When Sr$_3$La$_3$AlGa$_2$Si$_3$ (space group No. 5) is calculated with HSEsol, the density of states within about 0.4 eV of the Fermi level is 0.412 states/eV per atom.
We ran r²SCAN+U shifted to the HSE06 gap on BaFe2(PO4)2 (space group P3121) and found that its onset of direct absorption at 1 per μm is 4.11 eV, its calculated onset above band gap is 0.50 eV, its onset of direct absorption at 10 per μm is 6.47 eV, its direct absorption at 589 nm is 0.00 per μm and its efficiency of an ideal solar cell 0.5 μm thick by direct absorption is 0.1 %.
When Mn$_2$CoAl$_3$ (space group No. 123) is calculated with r²SCAN, the permittivity at 633 nm (ε1) is 0.21 and the permittivity at 633 nm (ε2) is 18.
We ran r²SCAN on Mo$_3$P (space group No. 121) and found that its interband ε2 (0.5 eV) is 122, its interband ε2 (0.75 eV) is 71, its interband ε2 (1 eV) is 60, its interband ε2 (1.25 eV) is 56, its interband ε2 (1.5 eV) is 48 and its interband ε2 (2 eV) is 33.
When Sr$_2$RhZn$_2$ (space group No. 12) is calculated with r²SCAN, the interband ε2 (3 eV) is 7.2 and the interband ε2 (5 eV) is 2.8.
We ran MACE-MPA-0 (machine-learned potential) on HfSeBr$_2$ (space group No. 160) and found that its formation energy is -0.86 eV per atom.
We ran rVV10 on a free-standing 2D crystal of HgTeCl (space group No. 2) (2 layers) and found that its cleavage energy is 0.45 J/m².
When Sr$_3$Cu$_2$Fe$_2$O$_5$S$_2$ (space group No. 139) is calculated with r²SCAN, the percent change of axes for 1 percent of volume (a) is 0.22 and the percent change of axes for 1 percent of volume (c) is 0.56.
We ran PET-OMat-S (machine-learned potential) on Ti$_3$Ru$_3$GeSi$_2$ (space group No. 189) and found that its lowest optical phonon at the zone centre (negative if imaginary) is 70.49 cm⁻¹.
We ran r²SCAN+rVV10 on the (110) surface of Ag$_2$ZnI$_4$ (space group No. 31) (Zn termination above I, from the bulk band edges) and found that its surface electron affinity is 3.56 eV.
We ran r²SCAN on SrMg$_{22}$Ga$_6$ (space group No. 225) and found that its interband ε2 (3 eV) is 8.1 and its interband ε2 (5 eV) is 2.1.
When amorphous 79ZrO$_2$-21TiO$_2$ (mol%) is calculated with r²SCAN+rVV10 (remark: a learned potential made the glass; this method failed its lab check; its conductivities tend to be low), the Allen-Feldman thermal conductivity (600 K) is 1.28 W/(m K).